Simulation summary

crystal	symmetry	case	functional	result
CaAg6In6	Immm	-	r2SCAN	maximum ρλ over the transport axes 18.3 ×10⁻¹⁶ Ω m²
RhSF	P3m1	N on S's site	r2SCAN+rVV10 with HSE06 band edges	no. of unpaired e⁻ (charge +1) 0.00; no. of unpaired e⁻ (charge 0) 1; no. of unpaired e⁻ (charge -1) 0.00